Within r²SCAN, ZnSi2P3 [Imm2] is found to have an energy above the convex hull of 106 meV/atom, a cohesive energy of the solid of 3.72 eV per atom, a Fermi-level density of states of 0.17 per eV per atom, a bare electronic specific heat coefficient γ of 2.46 mJ/(mol K²) and a density of 3.17 g/cc.
Cd2BeSeTe2 [Imm2] was studied in PET-OMAD-S (machine-learned potential), where its lowest zone-center optical phonon frequency (negative if imaginary) equals 36.10 cm-1, its directionally averaged linear coefficient of thermal expansion (CTE) at 300 K equals 6.931 ×10⁻⁶ K⁻¹, its Grüneisen γ(300 K) equals 0.734, its C_p(300 K) equals 140.76 J/(mol K) and its entropy (298.15 K) equals 238.50 J/(mol K).
Au2Be [No. 139] was studied in r²SCAN, where its energy above the convex hull equals 0.0 meV/atom, its cohesive energy of the solid equals 3.67 eV per atom, its Fermi-level density of states equals 0.23 per eV per atom, its bare electronic specific heat coefficient γ equals 1.65 mJ/(mol K²), its density equals 15.55 g/cc and its heat of formation with spin-orbit effects included equals -0.136 eV per atom.
SmRuGe [No. 62] was studied in r²SCAN, where its energy above the convex hull equals 57 meV/atom, its Fermi-level density of states equals 0.66 per eV per atom, its bare electronic specific heat coefficient γ equals 4.68 mJ/(mol K²) and its density equals 9.32 g/cc.
Zr2RhAu3 [No. 99] was studied in r2SCAN, harmonic, where its upper-to-lower edge frequency ratio of the lowest phonon band gap (r2SCAN, 1 if no gap) equals 1, its zero-point energy (ZPE) calculated with r2SCAN equals 22.0 meV/atom and its harmonic vibrational entropy at 298 K from r2SCAN equals 250.2 J/(mol K).
ScPdSn [No. 190] was studied in ab initio molecular dynamics (r2SCAN, at a learned potential's melting point), where its enthalpy of fusion from ab initio molecular dynamics equals 75.6 kJ/mol, its volume change on melting equals 7.9 %, its mean atomic volume of the crystal at the computed melting point from first-principles molecular dynamics equals 20.71 Å³/atom, its DFT-MD liquid density ρ_L at the computed T_m equals 6.69 g/cc, its mean self-diffusion coefficient D of the liquid at the calculated melting temperature from ab initio molecular dynamics equals 1.5 10⁻⁵ cm²/s and its electronic DOS at E_F of the melt from ab initio molecular dynamics at the calculated melting temperature equals 0.58 per eV and atom.
Within r2SCAN+rVV10, Cs4HF3 [No. 221] is found to have a S_vib(50 K) of 76.0 J/(mol K), a S_vib(100 K) of 162.4 J/(mol K), a S_vib(200 K) of 272.0 J/(mol K), a S_vib(298 K) of 343.2 J/(mol K), a S_vib(600 K) of 475.2 J/(mol K) and a S_vib(1000 K) of 575.2 J/(mol K).
Within r²SCAN, BaRhAl4Si2 [No. 123] is found to have an energy above the convex hull of 2 meV/atom, a cohesive energy of the solid of 4.46 eV per atom, a Fermi-level density of states of 0.24 per eV per atom, a bare electronic specific heat coefficient γ of 4.48 mJ/(mol K²) and a density of 4.40 g/cc.
Ti6Sn2Sb [No. 189] was studied in r²SCAN, where its energy above the convex hull equals 66 meV/atom, its cohesive energy of the solid equals 4.50 eV per atom, its Fermi-level density of states equals 0.47 per eV per atom, its bare electronic specific heat coefficient γ equals 9.99 mJ/(mol K²), its density equals 6.28 g/cc and its heat of formation with spin-orbit effects included equals -0.373 eV per atom.
Within r²SCAN, CsCl-type InPd is found to have a directionally averaged linear coefficient of thermal expansion (CTE) at 300 K of 19.05 ×10⁻⁶ K⁻¹, a Grüneisen γ(300 K) of 3.287, a C_p(300 K) of 51.92 J/(mol K) and an entropy (298.15 K) of 89.16 J/(mol K).
Within r2SCAN, quasi-harmonic to first order, at constant pressure, with the electrons' part, if any, γ-Y2Si2O7 is found to have a C_P (r²SCAN, T = 300 K) of 188 J/(mol K).
AuCu3-type YIn3 [Pm-3m] was studied in r²SCAN, where its energy above the convex hull equals 0.0 meV/atom, its cohesive energy of the solid equals 3.36 eV per atom, its Fermi-level density of states equals 0.49 per eV per atom, its bare electronic specific heat coefficient γ equals 4.60 mJ/(mol K²) and its density equals 7.33 g/cc.
In the lab, Ni3Sn (β') shows a standard entropy of 131.4 J/(mol K) (298 K). hexagonal Ni3Sn was studied in r2SCAN, harmonic, where its harmonic vibrational entropy at 298 K from r2SCAN equals 125.2 J/(mol K), its r2SCAN maximum zone-center phonon frequency without the nonanalytic correction equals 270 cm-1, its phonon ω_min (r2SCAN, negative if imaginary, else 0) equals 0 cm-1, its min. optical phonon freq. at Γ (DFT-r2SCAN, neg. if imag.) equals 102 cm-1, its centre of gravity of the r²SCAN vibrational density of states equals 175 cm-1 and its zero-point energy (ZPE) calculated with r2SCAN equals 32.5 meV/atom.
Within r²SCAN, TaFeIr2 [No. 123] is found to have an energy above the convex hull of 18 meV/atom, a cohesive energy of the solid of 7.24 eV per atom, a Fermi-level density of states of 0.38 per eV per atom, a bare electronic specific heat coefficient γ of 3.56 mJ/(mol K²), a density of 17.89 g/cc and a heat of formation with spin-orbit effects included of -0.526 eV per atom.
Sr2CuO2Cl [No. 166] was studied in a learned potential, harmonic, on a structure that the potential relaxed and DFT didn't, where its first phononic band gap edge ratio from a machine-learned interatomic potential (upper/lower, 1 when there is no gap) equals 1.35, its zero-point energy from a machine-learned potential equals 43.6 meV/atom and its vibrational entropy at 298 K from a machine-learning potential equals 180.0 J/(mol K).
VS2 [No. 187] was studied in PBEsol+DMFT, where its electronic specific heat coefficient C_el/T equals 11.709 mJ/(mol K²).